Formula, Symmetry, System, Method, Distance from chlorine to the furthest atom in its first coordination sphere [Å], Mean lateral strain ε_lat [%]
YBrClI, P-1, "ε_[010] = +0.5%, uniaxial", r2SCAN+D3(BJ), 3.456, -0.231